When Tl (space group Im-3m) is calculated with r2SCAN, the ε″ (interband, 0.5 eV) is 21, the ε″ (interband, 0.75 eV) is 22, the ε″ (interband, 1 eV) is 20, the ε″ (interband, 1.25 eV) is 19, the ε″ (interband, 1.5 eV) is 18 and the ε″ (interband, 2 eV) is 17.

When Rb2UPuSe6 (space group Fm-3m) is calculated with r²SCAN+rVV10, the ε″ (interband, 3 eV) is 5.6 and the ε″ (interband, 5 eV) is 4.5.